DFT results

With r²SCAN+rVV10, we obtain for MoNb$_2$S$_6$ (space group C2/m) a permittivity at 633 nm (ε1) of 9.8 and a permittivity at 633 nm (ε2) of 14.
With DFT-HSE06, we obtain for PdB (space group Cmcm) a volume of 10.3 Å³/atom.
Calculations on Nb3V2W2 (space group C2/m) with DFT-r2SCAN (remark: metallic, and in good metals electrons carry most of the heat) yield a bulk over shear modulus of 4.60, a longitudinal sound speed of 4.97 km/s, a transverse sound speed of 2.04 km/s, a mean sound speed of 2.31 km/s, a Debye temperature of 272 K and a minimum lattice thermal conductivity of 0.79 W/(m K).
Calculations on GaAu$_3$Cu (space group P$\bar{1}$) with DFT-r2SCAN yield an elastic constant (C11) of 173 GPa, an elastic constant (C12) of 110 GPa, an elastic constant (C13) of 133 GPa, an elastic constant (C22) of 178 GPa, an elastic constant (C23) of 138 GPa and an elastic constant (C33) of 148 GPa.
With DFT-r2SCAN, we obtain for Nb2MnIr5 (space group Amm2) a nearest neighbours (Mn–Ir) of 2.67 Å, a nearest neighbours (Ir–Ir) of 2.71 Å and a nearest neighbours (Nb–Ir) of 2.73 Å.
Calculations on P3121 BaZnO2(10-10) on Pbam Ca2SnO4(010) with r²SCAN+rVV10 with HSE06 band edges yield a valence offset (film less substrate) of 0.98 eV and a conduction offset (film less substrate) of 0.48 eV.
Calculations on Sr(OH)Br·4H$_2$O (space group P$\bar{1}$) with DFT-HSE06 yield a theoretical band gap of 5.52 eV.
With r²SCAN+rVV10, we obtain for AlY$_4$Se$_2$ (space group Cmcm) a permittivity at 633 nm (ε1) of 1.5 and a permittivity at 633 nm (ε2) of 13.